Calculated properties

- RuO2 (space group P42/mnm): vdW-DF3-opt2 unit-cell volume (Z = 2) 62.70 Å³